Formula & Space group & System & Method & Remark & Result \\
\hline
Pt3Sn on 3C-SiC(001) & - & - & DFT-r2SCAN & - & interface energy per unit area 0.57 J m-2 \\
HfZrO4 & P21 & (102) surface & DFT-r2SCAN & - & E$_{surf}$ 1.50 J m-2 \\
Sn$_3$S$_4$Se$_2$ & P3m1 & - & SOGGA11 & - & directionally averaged hole effective mass (harmonic mean) 0.606 m_e \\
Ta$_2$CrB$_2$ & P4/mbm & - & DFT-r2SCAN & - & bulk modulus B 295 GPa \\
RbMnAs2O7 & P-1 & - & DFT-HSE06 & - & computed smallest direct gap 3.29 eV \\
HfSnO4 & I-4m2 & - & DFT-PBEsol & without LO-TO splitting & highest optical phonon frequency at Γ 709 cm⁻¹ \\
MgNi$_4$As$_2$ & P4$_2$/mnm & - & DFT-r2SCAN & - & small-sphere absorption in water over the 400–700 nm range 19 μm²/μm³; small-sphere absorption in water over the 700–1350 nm range 5.7 μm²/μm³ \\
Sr$_2$Bi$_4$Sb & Fmmm & - & r2SCAN+rVV10 & - & Bi 6s orbital occupancy per atom 1.9; occupied Bi 6s band centre relative to E$_F$ -10.75 eV; Bi 6p orbital occupancy per atom 3.6; occupied Bi 6p band centre relative to E$_F$ -2.33 eV; Sb 5s orbital occupancy per atom 1.9; occupied Sb 5s band centre relative to E$_F$ -9.04 eV \\
Ti$_{12}$GaSn$_3$ & Pmmm & - & DFT-r2SCAN & - & V$_{zz}$ at the Ga nucleus -1.03 ×10²¹ V/m²; (V$_{xx}$ − V$_{yy}$)/V$_{zz}$ at the Ga site 0.31; absolute value of eQV_zz/h at the gallium nucleus 4.26 MHz; highest Ga NQR frequency 2.16 MHz \\
Zr$_2$AuZn$_6$ & P$\bar{3}$m1 & - & DFT-r2SCAN & - & V$_{zz}$ at the Zr nucleus 4.56 ×10²¹ V/m²; (V$_{xx}$ − V$_{yy}$)/V$_{zz}$ at the Zr site 0.00; absolute value of eQV_zz/h at the zirconium nucleus 19.4 MHz; highest Zr NQR frequency 5.82 MHz; V$_{zz}$ at the Zn nucleus 1.89 ×10²¹ V/m²; (V$_{xx}$ − V$_{yy}$)/V$_{zz}$ at the Zn site 0.99 \\
a-In$_2$O$_3$-SnO$_2$-ZnO (33.3 mol% ZnO and 23.5 mol% In$_2$O$_3$, balance SnO$_2$) & - & - & r2SCAN with HSE06's shift & a learned potential made the glass & refractive index n at λ = 633 nm 2.116 \\
RuCoIr$_6$ & P4/mmm & pressurized to 5 GPa & vdW-DF3-opt2 & - & D(E) averaged from about 0.2 eV below to about 0.2 eV above E$_F$ 1.112 states/eV per atom \\
TmRhGe & Pnma & (210) surface & DFT-r2SCAN & - & vacuum work function 3.97 eV \\
La$_2$HfCo & Pnma & - & DFT-r2SCAN & - & V$_{zz}$ at the La nucleus 9.47 ×10²¹ V/m²; (V$_{xx}$ − V$_{yy}$)/V$_{zz}$ at the La site 0.91; absolute value of eQV_zz/h at the lanthanum nucleus 47.1 MHz; highest La NQR frequency 9.21 MHz; V$_{zz}$ at the Hf nucleus -19.2 ×10²¹ V/m²; (V$_{xx}$ − V$_{yy}$)/V$_{zz}$ at the Hf site 0.24 \\
monoclinic Ga$_2$O$_3$ & - & titanium incorporated on the gallium sublattice adjacent to indium incorporated on the gallium sublattice & DFT-r2SCAN & - & (0/+) defect level above the top of the valence band 3.01 eV \\
Sn(SeO$_3$)$_2$ & P2$_1$/c & nitrogen incorporated on the oxygen sublattice, Wyckoff position 4e at (0.35, 0.65, 0.58) & r2SCAN with HSE06 band edges & - & (+/2+) defect level below the bottom of the conduction band 3.66 eV; (0/+) defect level above the top of the valence band 1.55 eV; (0/+) defect level below the bottom of the conduction band 3.40 eV; (-/0) defect level above the top of the valence band 2.23 eV; (-/0) defect level below the bottom of the conduction band 2.72 eV \\
Sb$_2$Te$_3$ & Pnma & temperature: 600, carriers: electrons, doping: 19 & DFT-r2SCAN & - & electronic relative permittivity ε$_{el}$ provided to AMSET 24.9 \\
IrZnB & P21/m & - & DFT-r2SCAN & - & elastic tensor component C$_{11}$ 433 GPa; elastic tensor component C$_{12}$ 105 GPa; elastic tensor component C$_{13}$ 212 GPa; elastic tensor component C$_{22}$ 302 GPa; elastic tensor component C$_{23}$ 124 GPa; elastic tensor component C$_{33}$ 357 GPa \\
CrTiNbO$_6$ (11$\bar{2}$1) surface & P3 & - & DFT-r2SCAN & may be polar & E$_{surf}$ 1.37 J m-2 \\
a-S$_{65}$Ge$_{35}$ & - & - & r2SCAN+D3 & a learned potential made the glass & computed bandgap energy with band tails omitted 2.239 eV \\
Ba$_4$AlNbO$_8$ & Cmmm & - & DFT-HSE06 & - & highest Γ-point phonon frequency without LO–TO splitting (HSE06) 756 cm⁻¹; maximum IR mode intensity calculated with HSE06 2286 km/mol per formula unit; HSE06 total integrated infrared absorption intensity per unit volume 65.68 km/mol per Å³; HSE06 intensity of the strongest IR band as a share of the total IR intensity 16 % \\
KAgO & I4/mmm & - & DFT-r2SCAN & - & mean Bader basin volume V$_{Bader}$ of K 20.5 Å³; mean Bader basin volume V$_{Bader}$ of Ag 28.6 Å³; mean Bader basin volume V$_{Bader}$ of O 15.1 Å³ \\
Cs$_3$Pm$_2$AcTe$_6$ & C2/m & - & r2SCAN+rVV10 shifted to the HSE06 gap & 4f levels left out & computed onset energy in excess of the band gap E$_g$ 0.57 eV; E$_{onset}$ (direct absorption, α = 10/μm) 2.81 eV; optical absorption coefficient for vertical transitions at a wavelength of 589 nm 0.00 per μm; ideal PCE at 0.5 μm absorber thickness (direct transitions only) 7.2 % \\
Pnnm Ti2Se(010) on Pnnm NiSb2(010) & - & - & r2SCAN+rVV10 & - & interface separation energy 1.86 J m-2; shortest interatomic distance across the interface 2.56 Å; work function of Ti$_2$Se minus that of NiSb$_2$ -0.964 eV \\
Pd$_4$AgAu$_5$ & P4/mmm & - & DFT-r2SCAN & - & theoretical density 15.2 g/cm^3 \\
YCuPb & P6$_3$mc & hole-type charge carriers & r2SCAN with spin–orbit coupling & The undoped crystal's own electrons and holes change the coefficient by 10 μV/K or more up to 10²⁰ per cm³ at 300 K, up to 10²⁰ at 600 K and up to 10²¹ at 900 K, and the second set's often at heavier doping and lower temperature too. Those values, of which some even have their sign reversed, hang on the overlap, and on giving electrons and holes the same relaxation time. r2SCAN can close a real gap. HSE06 gives these bands no gap & 300 K Seebeck coefficient when doped to 1e+18 carriers per cubic centimeter -17 μV K⁻¹; 300 K Seebeck coefficient when doped to 1e+19 carriers per cubic centimeter -17 μV K⁻¹; 300 K Seebeck coefficient when doped to 1e+20 carriers per cubic centimeter -17 μV K⁻¹; 300 K Seebeck coefficient when doped to 1e+21 carriers per cubic centimeter 8 μV K⁻¹ \\
a-Nb$_2$O$_5$-Ga$_2$O$_3$ (molar ratio 55:45) & - & - & r2SCAN+rVV10 & a learned potential made the glass & Cahill-Pohl lower limit to the thermal conductivity at 300 K 0.81 W/(m·K); Cahill-Pohl minimum thermal conductivity at high temperature 0.88 W/(m·K); P-wave velocity V$_P$ 4.51 km s⁻¹; S-wave velocity 2.47 km s⁻¹ \\
CdIn$_2$Cl$_4$ & Pbam & - & r2SCAN+rVV10 & - & bulk modulus B 19 GPa \\
FeAl$_2$O$_4$ & I4$_1$/amd & - & r2SCAN+U+rVV10 & - & maximum local magnetic moment 3.31 Bohr magnetons; μ_0M_s 0.00 T; energy by which FM order is favored over the best competing order -16 meV per magnetic atom \\
ScHf$_6$N$_8$ & Fm$\bar{3}$m & - & Eliashberg theory (on r2SCAN's linear response, with PBEsol's spin-orbit correction) & - & Sommerfeld coefficient γ (r2SCAN, SOC-corrected where applicable) 6.60 mJ/(mol K²); anisotropic Eliashberg Tc with the r2SCAN functional (incl. SOC correction, if any) 1.2 K; λ 0.41; isotropic Eliashberg T$_c$ 0.6 K; clean-limit London penetration depth (r2SCAN, with any spin-orbit correction) 43 nm; intrinsic coherence length ξ$_0$ (r²SCAN, SOC-corrected where applicable) 1540 nm \\
meridianiite-type MgCrO$_4$·11H$_2$O & - & - & r2SCAN+rVV10 & - & V$_{zz}$ at the Cr nucleus 0.84 ×10²¹ V/m²; (V$_{xx}$ − V$_{yy}$)/V$_{zz}$ at the Cr site 0.30; absolute value of eQV_zz/h at the chromium nucleus 3.05 MHz; highest Cr NQR frequency 1.55 MHz \\
Y4BiS3 & I4/mmm & - & r2SCAN+SOC & - & atomic volume 23.9 Å3/atom \\